First-principles data

Calculations on C8H12B2N4O5 in P21212 with r²SCAN+rVV10 yield an oxygen 2p occupation number per atom of 5.0, a mean energy of the filled oxygen 2p states measured from the valence band edge of -3.30 eV, a nitrogen 2p occupation number per atom of 3.7 and a mean energy of the filled nitrogen 2p states measured from the valence band edge of -3.66 eV. Calculations on HfZrTiNi3PdAs4 in Pm with r²SCAN yield a nickel 3d occupation number per atom of 8.9, a band center ε_3d − E_F of occupied Ni states of -2.22 eV, a palladium 4d occupation number per atom of 9.1, a band center ε_4d − E_F of occupied Pd states of -4.22 eV, an arsenic 4s occupation number per atom of 1.6 and a band center ε_4s − E_F of occupied As states of -12.19 eV. With r²SCAN, we obtain for Na5PuS5 in C2/m a plutonium 6d occupation number per atom of 2.7, a plutonium 5f occupation number per atom of 5.0, a mean energy of the filled plutonium 5f states measured from the valence band edge of -1.30 eV, a sulfur 3p occupation number per atom of 4.9 and a mean energy of the filled sulfur 3p states measured from the valence band edge of -1.28 eV. Calculations on KPb2PuBr8 in P2/m with r²SCAN+U yield a plutonium 5f occupation number per atom of 5.2, a mean energy of the filled plutonium 5f states measured from the valence band edge of -0.58 eV, a bromine 4p occupation number per atom of 5.4 and a mean energy of the filled bromine 4p states measured from the valence band edge of -1.80 eV. With r²SCAN, we obtain for Ti5PdZn6 in Immm a titanium 3d occupation number per atom of 3.2, a band center ε_3d − E_F of occupied Ti states of -1.42 eV, a palladium 4d occupation number per atom of 9.4, a band center ε_4d − E_F of occupied Pd states of -3.40 eV, a zinc 3d occupation number per atom of 9.9 and a band center ε_3d − E_F of occupied Zn states of -7.30 eV. Calculations on alpha-Ni2SiO4 with r²SCAN+U yield a nickel 3d occupation number per atom of 8.2, a mean energy of the filled nickel 3d states measured from the valence band edge of -2.56 eV, a silicon 3p occupation number per atom of 0.9, a mean energy of the filled silicon 3p states measured from the valence band edge of -5.07 eV, an oxygen 2p occupation number per atom of 5.2 and a mean energy of the filled oxygen 2p states measured from the valence band edge of -3.52 eV. With r²SCAN, we obtain for K3Tl(SO4)2 in P-3m1 a potassium 3p occupation number per atom of 6.0, a mean energy of the filled potassium 3p states measured from the valence band edge of -11.71 eV, a thallium 6s occupation number per atom of 1.9, a mean energy of the filled thallium 6s states measured from the valence band edge of -2.53 eV, a thallium 6p occupation number per atom of 0.5 and a mean energy of the filled thallium 6p states measured from the valence band edge of -4.57 eV. Calculations on Mn2NbSe6 in C2/m with r²SCAN+rVV10 yield a manganese 3d occupation number per atom of 5.3, a band center ε_3d − E_F of occupied Mn states of -3.75 eV, a niobium 4d occupation number per atom of 3.9, a selenium 4p occupation number per atom of 4.5 and a band center ε_4p − E_F of occupied Se states of -3.33 eV. With r²SCAN, we obtain for PdCuSb4 in P21/c a palladium 4d occupation number per atom of 9.2, a band center ε_4d − E_F of occupied Pd states of -3.85 eV, a copper 3d occupation number per atom of 9.7, a band center ε_3d − E_F of occupied Cu states of -3.73 eV, an antimony 5s occupation number per atom of 1.8 and a band center ε_5s − E_F of occupied Sb states of -9.24 eV. Calculations on SbTeI in C2/m with r²SCAN+rVV10 yield an antimony 5s occupation number per atom of 1.9, a mean energy of the filled antimony 5s states measured from the valence band edge of -8.54 eV, an antimony 5p occupation number per atom of 2.7, a tellurium 5s occupation number per atom of 1.9, a mean energy of the filled tellurium 5s states measured from the valence band edge of -10.79 eV and a tellurium 5p occupation number per atom of 4.1. Calculations on Pd6BiSb in Pmma with r²SCAN yield a palladium 4d occupation number per atom of 9.4, a band center ε_4d − E_F of occupied Pd states of -2.80 eV, a bismuth 6s occupation number per atom of 1.7, a band center ε_6s − E_F of occupied Bi states of -11.42 eV, a bismuth 6p occupation number per atom of 3.0 and a band center ε_6p − E_F of occupied Bi states of -4.36 eV. Calculations on TaPtGa in P63/mmc with r²SCAN yield a gallium 4p occupation number per atom of 2.5 and a band center ε_4p − E_F of occupied Ga states of -4.16 eV. Calculations on Sc2Ni2Sn in Cmmm with r²SCAN yield a tin 5p occupation number per atom of 3.2 and a band center ε_5p − E_F of occupied Sn states of -2.92 eV. Calculations on AgS2IO8 in C2/m with r²SCAN+rVV10 yield an oxygen 2p occupation number per atom of 4.8 and a mean energy of the filled oxygen 2p states measured from the valence band edge of -4.32 eV. With r²SCAN+U, we obtain for Na2AcPuO6 in P21/c an actinium 6d occupation number per atom of 1.0, a mean energy of the filled actinium 6d states measured from the valence band edge of -2.28 eV, an actinium 5f occupation number per atom of 0.5, a mean energy of the filled actinium 5f states measured from the valence band edge of -1.64 eV, a plutonium 6d occupation number per atom of 1.7 and a mean energy of the filled plutonium 6d states measured from the valence band edge of -2.98 eV. With r²SCAN, we obtain for Sc2Mg2CuAu2Zn in P-4m2 a scandium 3d occupation number per atom of 2.2, a band center ε_3d − E_F of occupied Sc states of -2.01 eV, a copper 3d occupation number per atom of 9.8, a band center ε_3d − E_F of occupied Cu states of -3.00 eV, a gold 5d occupation number per atom of 9.7 and a band center ε_5d − E_F of occupied Au states of -5.22 eV. Calculations on C22H22Cl2CuN2O8S2 in P-1 with r²SCAN+rVV10 yield a chlorine 3p occupation number per atom of 1.4 and a mean energy of the filled chlorine 3p states measured from the valence band edge of -8.21 eV. With r²SCAN+rVV10, we obtain for BaCuBi3 in Pmn21 a barium 5p occupation number per atom of 6.0, a band center ε_5p − E_F of occupied Ba states of -14.01 eV, a copper 3d occupation number per atom of 9.8, a band center ε_3d − E_F of occupied Cu states of -3.24 eV, a bismuth 6s occupation number per atom of 1.9 and a band center ε_6s − E_F of occupied Bi states of -10.92 eV. Calculations on Y2Ge2O7 in P-1 with r²SCAN yield an yttrium 4d occupation number per atom of 1.1, a mean energy of the filled yttrium 4d states measured from the valence band edge of -2.75 eV, a germanium 4s occupation number per atom of 0.5, a mean energy of the filled germanium 4s states measured from the valence band edge of -6.84 eV, a germanium 4p occupation number per atom of 1.0 and a mean energy of the filled germanium 4p states measured from the valence band edge of -3.94 eV. With r²SCAN, we obtain for Ca2InTaO6 in C2/m an indium 5s occupation number per atom of 0.5, a mean energy of the filled indium 5s states measured from the valence band edge of -5.17 eV, an indium 5p occupation number per atom of 0.7, a mean energy of the filled indium 5p states measured from the valence band edge of -3.21 eV, a tantalum 5d occupation number per atom of 2.4 and a mean energy of the filled tantalum 5d states measured from the valence band edge of -3.29 eV. With r²SCAN, we obtain for Ti4In5Al2 in P2/m a titanium 3d occupation number per atom of 3.0, a band center ε_3d − E_F of occupied Ti states of -1.48 eV, an indium 5s occupation number per atom of 1.1, a band center ε_5s − E_F of occupied In states of -6.11 eV, an indium 5p occupation number per atom of 2.2 and a band center ε_5p − E_F of occupied In states of -3.32 eV. Calculations on Tl3AtCl2 in C2/c with r²SCAN+rVV10 yield a thallium 6s occupation number per atom of 1.9, a mean energy of the filled thallium 6s states measured from the valence band edge of -4.43 eV, a thallium 6p occupation number per atom of 0.8, an astatine 6p occupation number per atom of 5.1, a mean energy of the filled astatine 6p states measured from the valence band edge of -1.80 eV and a chlorine 3p occupation number per atom of 5.5. With r²SCAN, we obtain for PtTi6N4 in Cmcm a platinum 5d occupation number per atom of 8.8, a band center ε_5d − E_F of occupied Pt states of -4.39 eV, a titanium 3d occupation number per atom of 2.6, a band center ε_3d − E_F of occupied Ti states of -3.09 eV, a nitrogen 2p occupation number per atom of 4.2 and a band center ε_2p − E_F of occupied N states of -5.42 eV. Calculations on La2Rh5Zn2Sn in P4/mbm with r²SCAN yield a zinc 3d occupation number per atom of 9.9, a band center ε_3d − E_F of occupied Zn states of -7.30 eV, a tin 5s occupation number per atom of 1.3, a band center ε_5s − E_F of occupied Sn states of -7.88 eV, a tin 5p occupation number per atom of 2.7 and a band center ε_5p − E_F of occupied Sn states of -3.10 eV. With r²SCAN+U+rVV10, we obtain for BaMnCl6 in C2/c a barium 5p occupation number per atom of 6.0, a mean energy of the filled barium 5p states measured from the valence band edge of -10.69 eV, a manganese 3d occupation number per atom of 5.0, a mean energy of the filled manganese 3d states measured from the valence band edge of -3.80 eV, a chlorine 3p occupation number per atom of 5.5 and a mean energy of the filled chlorine 3p states measured from the valence band edge of -1.61 eV. With r²SCAN, we obtain for Ti3Pd in Pm-3n a titanium 3d occupation number per atom of 2.9, a band center ε_3d − E_F of occupied Ti states of -1.32 eV, a palladium 4d occupation number per atom of 9.1 and a band center ε_4d − E_F of occupied Pd states of -3.94 eV. With r²SCAN, we obtain for NiPd4AlP in P4/mmm a phosphorus 3p occupation number per atom of 3.6 and a band center ε_3p − E_F of occupied P states of -5.26 eV. With r²SCAN+rVV10, we obtain for ScPTe in Pmm2 a scandium 3d occupation number per atom of 1.9, a band center ε_3d − E_F of occupied Sc states of -2.31 eV, a phosphorus 3p occupation number per atom of 3.6, a band center ε_3p − E_F of occupied P states of -4.18 eV, a tellurium 5s occupation number per atom of 1.8 and a band center ε_5s − E_F of occupied Te states of -10.64 eV. With r²SCAN, we obtain for Ca4GaBi in C2/c a gallium 4s occupation number per atom of 1.6, a band center ε_4s − E_F of occupied Ga states of -5.80 eV, a gallium 4p occupation number per atom of 3.6, a band center ε_4p − E_F of occupied Ga states of -1.18 eV, a bismuth 6s occupation number per atom of 1.9 and a band center ε_6s − E_F of occupied Bi states of -11.06 eV. With r²SCAN, we obtain for MnAs2 in Pnnm a manganese 3d occupation number per atom of 5.5, a band center ε_3d − E_F of occupied Mn states of -3.27 eV, an arsenic 4s occupation number per atom of 1.7, a band center ε_4s − E_F of occupied As states of -11.16 eV, an arsenic 4p occupation number per atom of 3.6 and a band center ε_4p − E_F of occupied As states of -3.36 eV. Calculations on C2H8Cl3MnN in P21/c with r²SCAN+rVV10 yield a nitrogen 2p occupation number per atom of 3.1, a mean energy of the filled nitrogen 2p states measured from the valence band edge of -7.85 eV, a hydrogen 1s occupation number per atom of 0.5, a mean energy of the filled hydrogen 1s states measured from the valence band edge of -5.64 eV, a manganese 3d occupation number per atom of 5.2 and a mean energy of the filled manganese 3d states measured from the valence band edge of -2.03 eV. Calculations on LiBaEuO3 in Cmcm with r²SCAN yield a barium 5p occupation number per atom of 5.9, a mean energy of the filled barium 5p states measured from the valence band edge of -11.92 eV, a europium 5d occupation number per atom of 1.3, a mean energy of the filled europium 5d states measured from the valence band edge of -2.77 eV, a europium 4f occupation number per atom of 6.2 and a mean energy of the filled europium 4f states measured from the valence band edge of -1.07 eV.